DFT results

When HfRh6Sb (space group No. 123) is calculated with r2SCAN, the small-sphere absorption in water over the 400–700 nm range is 11 μm²/μm³ and the small-sphere absorption in water over the 700–1350 nm range is 3.0 μm²/μm³.
When mobile electrons in ordered Mg0.5Cd0.5Te (space group No. 26) is calculated with HSE06+SOC, the Seebeck coefficient S at T = 300 K and doping concentration 1e+18 cm⁻³ is -257 uV/K, the Seebeck coefficient S at T = 300 K and doping concentration 1e+19 cm⁻³ is -96 uV/K and the Seebeck coefficient S at T = 300 K and doping concentration 1e+20 cm⁻³ is -25 uV/K.
When sodium orthogermanate (space group No. 2) (T = 300 K) is calculated with r2SCAN, the lattice thermal conductivity along the a axis is 3.4 W/m·K, the lattice contribution to the b-axis thermal conductivity is 3.5 W/m·K and the κ_L along c is 3.5 W/m·K.
When In_Zn (6-fold site) in Nb6Zn7 (space group No. 166) (1 out of 28) is calculated with r2SCAN, the a is 5.061 angstrom, the lattice parameter c is 27.39 angstrom, the mean distance between the dopant and its 6 nearest neighbours is 2.639 angstrom and the change in cell volume per atom is 0.917 %.
We ran r2SCAN with HSE06 band edges on V_O in ordered Cd0.75Zn0.25O (space group No. 31) (4b site (0.23, 0.68, 0.6), under growth conditions most favorable to the defect) (remark: further charges may be stable) and found that its formation energy (E_F = E_g/2) is -0.69 eV.
We ran r2SCAN on Rh2Pt6Cu (space group C2/m) and found that its Curie point temperature is 234 K, its mean-field critical temperature is 316 K, its T_CW is 244 K and its magnon bandwidth is 618 meV.
We ran r2SCAN on Ca2ZnSi2 (space group No. 12) and found that its heat of formation is -0.5 eV per atom.
When CrTaO4 (space group Cmmm) is calculated with r2SCAN+U shifted to the HSE06 gap, the calculated offset of the absorption onset above the band gap is 1.18 eV, the direct-transition absorption onset at α = 10 × 10⁴ cm⁻¹ is 4.58 eV, the α_dir(589 nm) is 0.00 per μm and the ideal solar cell efficiency for a 0.5 μm thick absorber with direct absorption only is 0.3 %.
When Ru3PtAl4 (space group Pmmm) is calculated with r2SCAN, the ρ is 9.370 g cm⁻³, the mean nearest-neighbour distance is 2.559 angstrom, the a is 3.038 angstrom, the b lattice parameter is 4.199 angstrom, the lattice parameter c is 8.421 angstrom and the mean Pt-site bond distance (CN = 14) is 2.774 angstrom.
We ran r2SCAN on PdPtBe4 (space group No. 31) and found that its magnetic moment is 0.0 Bohr magnetons per atom.
When Ti3CO (space group No. 151) is calculated with r2SCAN, the ρ is 4.92 g cm⁻³, the energy relative to the most stable decomposition products is 41 meV/atom, the cohesion energy is 6.50 eV per atom and the Fermi-level density of states is 0.65 per eV per atom.
We ran r2SCAN on Rb2Gd4Cu4S9 (space group No. 12) and found that its rms vibrational amplitude of rubidium along a single axis at T = 0 K is 0.050 angstrom, its rms vibrational amplitude of gadolinium along a single axis at T = 0 K is 0.035 angstrom, its rms vibrational amplitude of copper along a single axis at T = 0 K is 0.055 angstrom and its rms vibrational amplitude of sulfur along a single axis at T = 0 K is 0.051 angstrom.
We ran r2SCAN on La6ZnGe2S14 (space group No. 143) and found that its 11 component of the elastic stiffness tensor in Voigt notation is 101 GPa, its 12 component of the elastic stiffness tensor in Voigt notation is 44.1 GPa, its 13 component of the elastic stiffness tensor in Voigt notation is 46.7 GPa, its 33 component of the elastic stiffness tensor in Voigt notation is 95.0 GPa, its 44 component of the elastic stiffness tensor in Voigt notation is 36.7 GPa and its 14 component of the elastic stiffness tensor in Voigt notation is -3.4 GPa.
We ran r2SCAN+rVV10 on amorphous Si25Zr7.2La5.7O40.4N21.7 (remark: a learned potential made the glass; this method failed its lab check; its conductivities tend to be low) and found that its Allen-Feldman thermal conductivity at 300 K is 0.795 W/m·K and its thermal diffusivity coefficient at 300 K is 0.388 mm²/s.
When interstitial H in K2AgAs3Se6 (space group P21/c) is calculated with HSE06, the (-1/+1) defect level above the top of the valence band is 0.98 eV and the (-1/+1) defect level below the bottom of the conduction band is 1.16 eV.
We ran r2SCAN+U on CaMnAl2O6 (space group No. 4) and found that its ρ is 4.16 g cm⁻³ and its energy relative to the most stable decomposition products is 14 meV/atom.
We ran r2SCAN on a (10-1)-oriented surface of Sc6C2NS3 (space group No. 12) (outermost layer 3 Sc, subsurface C2NS3) and found that its surface energy σ is 1.0 J m-2.
We ran r2SCAN+U on CeB2O4F (space group No. 61) and found that its E_hull is 17 meV/atom and its ρ is 4.32 g cm⁻³.
We ran r2SCAN+SOC on Fe2P3Se (space group No. 6) and found that its magnetocrystalline anisotropy K is 0.12 MJ/m³ and its magnetic anisotropy energy (MAE) is 0.030 meV per magnetic atom.
We ran r2SCAN+rVV10 with HSE06 band edges on V_Sr in Sr4BiI5 (space group No. 12) (4i Wyckoff site with reduced coordinates (0.17, 0, 0.11)) (remark: further charges may be stable) and found that its spectral width of the emission at T = 300 K (e⁻ capture, initial q = -1) is 0.33 eV.
When dilute-limit As incorporation in La3In4Ge (space group No. 140) is calculated with r2SCAN (remark: it replaces Ge; with a chemical potential of -0.89 eV for the replaced atom), the enthalpy of solution from the pure element is -2.44 eV.
We ran r2SCAN on ZnO(0001) with an YC2 overlayer and found that its interfacial energy is -1.69 J m-2.
When a (010)-oriented surface of CuHg2NiO4 (space group No. 13) is calculated with r2SCAN, the surface energy σ is 0.5 J m-2.
When Li3Cr2TiO6 (space group No. 2) is calculated with HSE06, the calculated smallest direct gap is 2.24 eV.